[DFT-HSE06] triclinic VN4 (P-1) (remark: not the ground state; doubtful): cell volume = 44.55 Å³, number of formula units Z = 1, volume per atom = 8.910 Å³